First-principles data

magnesium zinc telluride MgZn₂Te₃ [Cmc2₁], (110) slab, 12.8 Å thick / BLYP / surface ionisation energy 5.14 eV